| Formula | Space group | Functional | Result |
|---|---|---|---|
| Cd3O2F2 | P2_1/c, no. 14 | DFT-r2SCAN | average atomic basin volume of cadmium from Bader analysis 16.4 Å^3; average atomic basin volume of oxygen from Bader analysis 14.6 Å^3; average atomic basin volume of fluorine from Bader analysis 14.6 Å^3 |
| Ga2Pt4ZrSc | P-6m2, no. 187 | DFT-r2SCAN | average atomic basin volume of scandium from Bader analysis 10.4 Å^3; average atomic basin volume of zirconium from Bader analysis 13.2 Å^3; average atomic basin volume of platinum from Bader analysis 21.8 Å^3; average atomic basin volume of gallium from Bader analysis 13.1 Å^3 |
| C10H8Cu3I3N2S | P-1, no. 2 | r2SCAN+rVV10 | average atomic basin volume of nitrogen from Bader analysis 12.2 Å^3; average atomic basin volume of hydrogen from Bader analysis 6.2 Å^3; average atomic basin volume of copper from Bader analysis 14.7 Å^3; average atomic basin volume of carbon from Bader analysis 10.0 Å^3; average atomic basin volume of sulfur from Bader analysis 21.6 Å^3; average atomic basin volume of iodine from Bader analysis 44.4 Å^3 |
| Y10RuZn3 | P63/mmc | DFT-r2SCAN | average atomic basin volume of yttrium from Bader analysis 22.7 Å^3; average atomic basin volume of ruthenium from Bader analysis 36.0 Å^3; average atomic basin volume of zinc from Bader analysis 33.8 Å^3 |
| CuPd2Te6 | P-31m | r2SCAN+rVV10 | average atomic basin volume of copper from Bader analysis 13.7 Å^3; average atomic basin volume of palladium from Bader analysis 18.1 Å^3; average atomic basin volume of tellurium from Bader analysis 27.7 Å^3 |
| La4AsS3 | Pm-3m, no. 221 | r2SCAN+rVV10 | average atomic basin volume of lanthanum from Bader analysis 22.7 Å^3; average atomic basin volume of arsenic from Bader analysis 33.1 Å^3; average atomic basin volume of sulfur from Bader analysis 28.9 Å^3 |
| HgCu2I5 | P1, no. 1 | r2SCAN+U+rVV10 | average atomic basin volume of copper from Bader analysis 15.5 Å^3; average atomic basin volume of mercury from Bader analysis 27.8 Å^3; average atomic basin volume of iodine from Bader analysis 42.9 Å^3 |
| ZnCeGeH | P3m1, no. 156 | DFT-r2SCAN | average atomic basin volume of cerium from Bader analysis 21.0 Å^3; average atomic basin volume of zinc from Bader analysis 14.6 Å^3; average atomic basin volume of germanium from Bader analysis 25.5 Å^3; average atomic basin volume of hydrogen from Bader analysis 6.8 Å^3 |
| C16H9F4IN4O | P-1, no. 2 | r2SCAN+rVV10 | average atomic basin volume of carbon from Bader analysis 9.4 Å^3; average atomic basin volume of hydrogen from Bader analysis 5.6 Å^3; average atomic basin volume of oxygen from Bader analysis 17.1 Å^3; average atomic basin volume of nitrogen from Bader analysis 14.2 Å^3; average atomic basin volume of iodine from Bader analysis 42.8 Å^3; average atomic basin volume of fluorine from Bader analysis 14.9 Å^3 |
| Ti4FeSr5O15 | C2/m, no. 12 | r2SCAN+U | average atomic basin volume of strontium from Bader analysis 15.5 Å^3; average atomic basin volume of iron from Bader analysis 6.7 Å^3; average atomic basin volume of titanium from Bader analysis 6.6 Å^3; average atomic basin volume of oxygen from Bader analysis 12.4 Å^3 |
| Sc6Si2Bi | Immm, no. 71 | DFT-r2SCAN | average atomic basin volume of scandium from Bader analysis 16.0 Å^3; average atomic basin volume of silicon from Bader analysis 28.6 Å^3; average atomic basin volume of bismuth from Bader analysis 41.2 Å^3 |
| Pt6MoV | C2/m, no. 12 | DFT-r2SCAN | average atomic basin volume of vanadium from Bader analysis 9.3 Å^3; average atomic basin volume of molybdenum from Bader analysis 12.1 Å^3; average atomic basin volume of platinum from Bader analysis 16.4 Å^3 |
| Y2As | Cmcm | r2SCAN+rVV10 | average atomic basin volume of yttrium from Bader analysis 21.2 Å^3; average atomic basin volume of arsenic from Bader analysis 34.0 Å^3 |
| Ga5Ni2Sc4 | P2/m, no. 10 | DFT-r2SCAN | average atomic basin volume of scandium from Bader analysis 11.3 Å^3; average atomic basin volume of nickel from Bader analysis 17.4 Å^3; average atomic basin volume of gallium from Bader analysis 21.6 Å^3 |
| Ta5P4 | I4/m | DFT-r2SCAN | average atomic basin volume of tantalum from Bader analysis 14.3 Å^3; average atomic basin volume of phosphorus from Bader analysis 21.5 Å^3 |
| MnLi2S2 | Ibam, no. 72 | DFT-r2SCAN | average atomic basin volume of lithium from Bader analysis 3.9 Å^3; average atomic basin volume of manganese from Bader analysis 13.2 Å^3; average atomic basin volume of sulfur from Bader analysis 33.1 Å^3 |
| V2NdK3O8 | P2_1/m, no. 11 | DFT-r2SCAN | average atomic basin volume of potassium from Bader analysis 19.1 Å^3; average atomic basin volume of neodymium from Bader analysis 16.5 Å^3; average atomic basin volume of vanadium from Bader analysis 7.3 Å^3; average atomic basin volume of oxygen from Bader analysis 16.6 Å^3 |
| Ag2F5 | P-1, no. 2 | DFT-r2SCAN | average atomic basin volume of silver from Bader analysis 14.6 Å^3; average atomic basin volume of fluorine from Bader analysis 13.7 Å^3 |
| MnWY2Si2C | Cm, no. 8 | DFT-r2SCAN | average atomic basin volume of yttrium from Bader analysis 14.9 Å^3; average atomic basin volume of tungsten from Bader analysis 18.4 Å^3; average atomic basin volume of manganese from Bader analysis 12.9 Å^3; average atomic basin volume of silicon from Bader analysis 21.5 Å^3; average atomic basin volume of carbon from Bader analysis 14.5 Å^3 |
| Rb3MnNp2Te6 | C2/m | r2SCAN+rVV10 | average atomic basin volume of rubidium from Bader analysis 29.9 Å^3; average atomic basin volume of manganese from Bader analysis 15.1 Å^3; average atomic basin volume of neptunium from Bader analysis 23.5 Å^3; average atomic basin volume of tellurium from Bader analysis 47.9 Å^3 |
| Au4AgCuPd2 | P4/mmm, no. 123 | DFT-r2SCAN | average atomic basin volume of palladium from Bader analysis 15.5 Å^3; average atomic basin volume of copper from Bader analysis 11.3 Å^3; average atomic basin volume of silver from Bader analysis 15.0 Å^3; average atomic basin volume of gold from Bader analysis 17.9 Å^3 |
| ZrYSi2 | Pmc2_1, no. 26 | DFT-r2SCAN | average atomic basin volume of yttrium from Bader analysis 15.3 Å^3; average atomic basin volume of zirconium from Bader analysis 17.2 Å^3; average atomic basin volume of silicon from Bader analysis 22.8 Å^3 |
| PuNaCl4 | P4/mmm, no. 123 | r2SCAN+U | average atomic basin volume of sodium from Bader analysis 9.8 Å^3; average atomic basin volume of plutonium from Bader analysis 20.2 Å^3; average atomic basin volume of chlorine from Bader analysis 30.1 Å^3 |
| PdRu4Ti5 | P4/mmm, no. 123 | DFT-r2SCAN | average atomic basin volume of titanium from Bader analysis 9.3 Å^3; average atomic basin volume of ruthenium from Bader analysis 19.9 Å^3; average atomic basin volume of palladium from Bader analysis 20.1 Å^3 |
| Ga2InAg3 | Pmmn, no. 59 | DFT-r2SCAN | average atomic basin volume of silver from Bader analysis 18.7 Å^3; average atomic basin volume of indium from Bader analysis 19.2 Å^3; average atomic basin volume of gallium from Bader analysis 17.1 Å^3 |
| Zn4Ni2Ba3 | C2/m, no. 12 | DFT-r2SCAN | average atomic basin volume of barium from Bader analysis 29.4 Å^3; average atomic basin volume of nickel from Bader analysis 22.1 Å^3; average atomic basin volume of zinc from Bader analysis 23.6 Å^3 |
| Ga3Au4La2Si | P-4m2, no. 115 | DFT-r2SCAN | average atomic basin volume of lanthanum from Bader analysis 22.3 Å^3; average atomic basin volume of gold from Bader analysis 24.7 Å^3; average atomic basin volume of gallium from Bader analysis 15.4 Å^3; average atomic basin volume of silicon from Bader analysis 16.2 Å^3 |
| HgAgSr2 | Amm2, no. 38 | DFT-r2SCAN | average atomic basin volume of strontium from Bader analysis 23.4 Å^3; average atomic basin volume of silver from Bader analysis 40.3 Å^3; average atomic basin volume of mercury from Bader analysis 43.5 Å^3 |
| C16H16N2O4Se | C2/c, no. 15 | r2SCAN+rVV10 | average atomic basin volume of carbon from Bader analysis 9.4 Å^3; average atomic basin volume of hydrogen from Bader analysis 5.6 Å^3; average atomic basin volume of oxygen from Bader analysis 17.9 Å^3; average atomic basin volume of nitrogen from Bader analysis 13.9 Å^3; average atomic basin volume of selenium from Bader analysis 27.8 Å^3 |
| Pt6RhHf | P4/mmm, no. 123 | DFT-r2SCAN | average atomic basin volume of hafnium from Bader analysis 11.2 Å^3; average atomic basin volume of rhodium from Bader analysis 13.8 Å^3; average atomic basin volume of platinum from Bader analysis 16.6 Å^3 |
| Mg17YLa | R3m, no. 160 | DFT-r2SCAN | average atomic basin volume of lanthanum from Bader analysis 30.6 Å^3; average atomic basin volume of yttrium from Bader analysis 24.4 Å^3; average atomic basin volume of magnesium from Bader analysis 16.4 Å^3 |
| InCu2Sc | P6_3/mmc, no. 194 | DFT-r2SCAN | average atomic basin volume of scandium from Bader analysis 11.5 Å^3; average atomic basin volume of copper from Bader analysis 17.0 Å^3; average atomic basin volume of indium from Bader analysis 21.5 Å^3 |